monoclinic FeSb3O6 (space group Cc)
functional: r²SCAN+U+rVV10
total magnetic moment: 0.00 μB/formula unit

1T-MnSe2
functional: LDA
total moment μ_tot: 2.76 μB per formula unit

orthorhombic Cu3InO6 (space group Cmmm)
functional: HSE06
remark: other calculations of this phase find no net moment
total spin moment: 4.00 μB/formula unit

triclinic C28H24CoN6O8 (space group P-1)
functional: r²SCAN+rVV10
total spin moment: 3.00 μB per formula unit

monoclinic Sc2WO6 (space group P2/c)
functional: r²SCAN+U
total moment μ_tot: 0.00 μB per formula unit

orthorhombic Na2SnI4 (space group Cmcm)
functional: r²SCAN+rVV10
magnetic moment per formula unit: 0.00 μB

tetragonal LuBi2O4Cl (space group P4/mmm)
functional: rev-vdW-DF2
magnetic moment: 0.00 μB per formula unit

CaZnGa (space group Imm2)
functional: PBEsol
M_tot per f.u.: 0.00 μ_B

MoCl3 (space group R-3c)
functional: PBE0
remark: not the ground state
net moment per formula unit: 3.0 μB

tetragonal BaRhSbF (space group P4/nmm)
functional: r²SCAN
remark: the magnetic order is undecided
net magnetic moment: 0.3 μB per formula unit

InTe (space group P63/mmc)
functional: vdW-DF3-opt2
magnetic moment per formula unit: 0.00 μB

tetragonal UNiSb2 (space group P4/nmm)
functional: r²SCAN
magnetic moment per formula unit: 0.00 μB

monoclinic HfVTe4 (space group C2/m)
functional: r²SCAN+rVV10
magnetic moment: 0.00 μB per formula unit

rhombohedral Ca2Mn2Ni15 (space group R-3m)
functional: r²SCAN
magnetic moment per formula unit: 16.33 μB

SrCa2(O2)3 (space group C2/c)
functional: r²SCAN+rVV10
total magnetic moment: 0.00 μB per formula unit

monoclinic Ti2PdCu3 (space group C2/c)
functional: r²SCAN
magnetic moment: 0.00 μB/formula unit

orthorhombic HgSn15S16 (space group Cmc21)
functional: r²SCAN+rVV10
magnetic moment: 0.00 μB/formula unit

La2BN3 (space group Cmcm)
functional: r²SCAN
net magnetic moment: 0.00 μB per formula unit

rhombohedral Ag2Mg2CdSe4 (space group R-3m)
functional: r²SCAN+rVV10
net magnetic moment: 0.00 μB per formula unit

hexagonal FeAs (space group P63/mmc)
functional: r²SCAN
magnetic moment per formula unit: 0.00 μB

Ni2AlSi (space group Fm-3m)
functional: r²SCAN
magnetic moment: 0.00 μB/formula unit

tetragonal Y3O4Cl (space group P4/mmm)
functional: r²SCAN
net magnetic moment: 0.00 μB/formula unit

monoclinic C12H8CoN4O2 (space group P21/c)
functional: r²SCAN+rVV10
net magnetic moment: 0.00 μB per formula unit

monoclinic PuTa4S8 (space group C2/m)
functional: r²SCAN
magnetic moment: 0.00 μB/formula unit